formula	space group	system	method	remark	result
VSi2 on Si(001), with segregated Ti	-	-	r²SCAN	-	interfacial energy 1.31 J m⁻²
Hf3 N2 Sc1	P-3m1	-	r²SCAN	-	elongation of the equilibrium morphology 1.06; degree of flatness of the equilibrium particle shape 1; Wulff-shape surface energy Σγ_hkl A_hkl/ΣA_hkl 1.701 J m⁻²; ΔEf (5 nm particle) -1.115 eV/atom; equilibrium crystal shape (ECS) sphericity Ψ 0.88
CsNbV2O8	P21/m	-	r²SCAN	-	electron effective mass along b 2.2 mₑ; effective electron mass at 17° to the c direction 6.0 mₑ; mn* at 17° to the bc-plane normal 8.4 mₑ
In2 O16 P4 Ra3	P21/c	(111)-oriented surface	r²SCAN	perhaps lowered by a distortion	E_surf 0.8 J m⁻²
Au2 Ga2 Sb1	P63/mmc	-	r²SCAN	-	formation energy -0.1 eV/atom
Pnma BaSi2O5(100) on Fd-3m Si(100), fit 2	-	-	r2SCAN+rVV10	-	ideal work of separation 0.703 J m⁻²; shortest nearest-neighbour distance across the interface 1.72 Å; interfacial dipole energy -3.77 eV
Ga1 Pu1 Sb2	C2221	-	r²SCAN	-	magnetic moment 0.0 μB/atom
HfTa3C4	Pm-3m	-	GGA-PBEsol	-	resistivity ρ at 300 K 15 μΩ cm
Ga1 In1 S5 Sr2	Cmc21	-	r²SCAN	-	Pugh's ductility index (B/G) 2.34; compressional wave velocity 4.39 km s⁻¹; vt 2.29 km s⁻¹; Debye sound velocity vD 2.56 km s⁻¹; Debye temperature (ΘD) 267 K; theoretical minimum κL 0.61 W m-1 K-1
Ca2 Ga1 O6 Sb1	P21/c	-	r²SCAN	-	√⟨u²⟩ per Cartesian component for Ca at 0 K 0.047 Å; √⟨u²⟩ per Cartesian component for Ga at 0 K 0.035 Å; √⟨u²⟩ per Cartesian component for Sb at 0 K 0.028 Å; √⟨u²⟩ per Cartesian component for O at 0 K 0.055 Å
MnCo2Al	Fm-3m	Pb substituting for Mn, 12.5% Pb	PBEsol+DMFT	-	largest paramagnetic-state d-shell local moment at long times 3.332 μ_B; max. instantaneous d moment 3.537 μ_B
As2 Ni1 O6	P-31m	-	r2SCAN+U	-	3d-projected electron count per Ni site in the occupied bands 8.2; band center ε_3d − E_VBM of occupied Ni states -2.39 eV; 4s-projected electron count per As site in the occupied bands 0.7; band center ε_4s − E_VBM of occupied As states -9.81 eV; 4p-projected electron count per As site in the occupied bands 1.2; band center ε_4p − E_VBM of occupied As states -5.71 eV
Cmcm Hf3AlN(010) on R-3 ZnPdF6(0001)	-	-	r2SCAN+rVV10	-	shortest nearest-neighbour distance across the interface 1.97 Å; interfacial dipole energy -3.50 eV
InGeO3	P-31m	electrons	HSE06 + SOC	-	absolute Seebeck coefficient S(T = 900 K) at doping level N = 1e+18 cm⁻³ -467 uV/K; absolute Seebeck coefficient S(T = 900 K) at doping level N = 1e+19 cm⁻³ -273 uV/K; absolute Seebeck coefficient S(T = 900 K) at doping level N = 1e+20 cm⁻³ -107 uV/K
C2 Co1 O6 Pb1	R-3m	-	r²SCAN	-	magnetic moment 0.3 μB/atom
Hf1 Ni5 P2	Immm	-	r²SCAN	-	ρλ product along the least favorable axis 14.2 ×10⁻¹⁶ Ω m²
Li2BaPtCl8	P-1	-	r2SCAN+rVV10	-	dNN(Pt–Cl) 2.32 Å; dNN(Li–Cl) 2.34 Å; dNN(Ba–Cl) 3.09 Å
MnFe2B4	Immm	-	PBEsol+DMFT at 600 K with a fixed double counting	-	magnetic-ion contribution to the states at the poorer edge of the DMFT gap (0 if there is no gap or a wide band sets it) 0.00 %; mean long-time local moment on manganese in dynamical mean-field theory 1.29 μ_B
ordered Cd0.5Zn0.5O	Pna21	conduction electrons	r2SCAN + SOC	The undoped crystal's own electrons and holes change the coefficient by 10 μV/K or more up to 10¹⁸ per cm³ at 600 K and up to 10¹⁸ at 900 K, and the second set's often at heavier doping and lower temperature too. Those values hang on the gap, and on giving electrons and holes the same relaxation time. r2SCAN usually makes a gap too narrow. HSE06 gives these bands a gap of 1.59 eV	absolute Seebeck coefficient S(T = 900 K) at doping level N = 1e+18 cm⁻³ -224 uV/K; absolute Seebeck coefficient S(T = 900 K) at doping level N = 1e+19 cm⁻³ -190 uV/K; absolute Seebeck coefficient S(T = 900 K) at doping level N = 1e+20 cm⁻³ -78 uV/K
In3Ga3PAs5	Pm	neutral In-on-Ga antisite (site 2 of 3), 24-atom cell, from the pure elements	GGA-PBEsol	-	E_f 0.3 eV
Br6 Ca1 In1 Na1 Sr1	R3	-	HSE03+SOC	-	calculated energy band gap 4.0 eV
Ba5O(PO4)3	P63/m	-	r2SCAN shifted to the HSE06 gap	-	n(0) 1.66; electronic contribution to the dielectric constant 2.75; refractive index at 589 nm 1.68; birefringence Δn at long wavelengths 0.013; double refraction for 589 nm light 0.017; Abbe coefficient 39
β-gallium oxide	-	Ge_Ga–In_Ga complex	PBE0	-	association energy for (Ge_Ga-In_Ga)^+ from Ge_Ga^+ + In_Ga^0 (positive means attraction) 0.03 eV
Au2Zn	P63/mmc	-	r²SCAN	-	ρλ product along the least favorable axis 9.81 ×10⁻¹⁶ Ω m²